First-principles data

Formula  Symmetry  Case  Theory  Remark  Surface electron affinity [eV]
chalcopyrite CdSiSb2  -  (110)-oriented surface, 9.0 Å thick  TASK  -  4.2
rhombohedral sodium azide  -  (01-12)-oriented surface, N termination above NaN, from the bulk band edges  HSE06  -  0.7
SrS  Pm-3m  (211) surface, ending in SrS over SrS, from the bulk band edges  HSE06  -  1.7
Zr2TiS4Se2  Cm  sheet, 2 layers  r2SCAN+D3(BJ)  doubtful  5.5
Ag2InBS4  I-4, tetragonal  (110)-oriented surface, S termination above AgIn, from the bulk band edges  r2SCAN  -  4.3
GaCr(BO3)2  R-3, rhombohedral  (11-20)-oriented surface, O termination above 2 O, from the bulk band edges  HSE06  -  3.5
ordered Mg0.5Hg0.5S  Pna2_1, orthorhombic  (100)-oriented surface, 10.6 Å thick  r2SCAN  -  4.2
SrCuSF  P4/nmm  (100) surface, ending in SrCuSF over SrCuSF, from the bulk band edges  r2SCAN  -  1.5
cesium sodium manganese hydride Cs2NaMnH6  P-3m1, trigonal  (11-20)-oriented surface, 9.3 Å thick  MS0  -  1.4
monoclinic zinc diarsenide  -  (001)-oriented surface, 11.7 Å thick  HSE06  -  4.6